Calculated properties

formula	symmetry	system	functional	remark	result
orthorhombic Pd$_6$Cu$_5$Ge	Cmmm, orthorhombic	-	r²SCAN	-	elastic stiffness C11 282 GPa; elastic stiffness C12 83.4 GPa; elastic stiffness C13 158 GPa; elastic stiffness C22 276 GPa; elastic stiffness C23 160 GPa; elastic stiffness C33 205 GPa
rhombohedral NaO8Pu3Rb4	R-3m	-	r²SCAN	-	cell volume per atom 17.8 Å3/atom
orthorhombic ordered CdS$_{0.5}$Se$_{0.5}$	Pmmn, orthorhombic	-	SevenNet-0 (machine-learned potential)	-	cell volume per atom 22.3 Å3/atom
monoclinic Ba$_3$YAs$_3$	P2$_1$/c, monoclinic	-	r2SCAN+rVV10	-	convex hull distance ΔE$_{hull}$ 74 meV atom⁻¹; cohesive energy E$_c$ 4.30 eV/atom; theoretical density 4.66 g/cc
orthorhombic Y$_3$Ir$_3$Zn	Cmcm, orthorhombic	-	r²SCAN	-	number of electrons in occupied 4d states per Y atom 2.0; Y 4d-band center vs. E$_F$ (occupied states) -2.60 eV; number of electrons in occupied 5d states per Ir atom 8.2; Ir 5d-band center vs. E$_F$ (occupied states) -2.62 eV; number of electrons in occupied 3d states per Zn atom 9.9; Zn 3d-band center vs. E$_F$ (occupied states) -7.20 eV
orthorhombic Mg$_3$Ni$_2$Sn$_3$	Cmcm, orthorhombic	-	r²SCAN	-	L* (CIELAB colour) 79; CIE a* -1; CIE b* -2; chroma in the CIE L*a*b* colour space 2
monoclinic PbIn$_2$I$_2$Br$_2$	C2/m, monoclinic	-	HSE	-	calculated energy gap 1.95 eV
a-Te$_{0.76}$As$_{0.24}$	-	-	r2SCAN+rVV10	this method failed its lab check; its conductivities tend to be low	harmonic (Allen-Feldman) thermal conductivity at 600 K 0.133 W/(m K)
tetragonal MgZrPd$_2$Bi$_2$	I-42d, tetragonal	for T = 600 K	r²SCAN	-	median MFP of heat-carrying phonons 37 nm; median group velocity v$_g$ of the heat carriers 1.9 km s⁻¹; median lifetime of heat-carrying phonons 16 ps
orthorhombic Na$_2$NiTiO$_4$	Pbcm, orthorhombic	-	r2SCAN+U	-	shear modulus 72 GPa; elastic modulus (E) 182 GPa
Pb3SeTe2	I4/mmm	-	SevenNet-0 (machine-learned potential)	-	cell volume per atom 33.7 Å3/atom
Sc11Nb3O24	P1	-	r²SCAN	-	elastic stiffness C44 101 GPa; elastic stiffness C55 96.8 GPa; elastic stiffness C66 101 GPa; elastic stiffness C14 14.7 GPa; elastic stiffness C15 4.5 GPa; elastic stiffness C16 16.6 GPa